- Ti4CuAgAl6 intermetallic in C2/m: r²SCAN average distance d_avg from Ag to the 12 nearest atoms 2.808 Å, average distance d_avg from Cu to the 12 nearest atoms 2.789 Å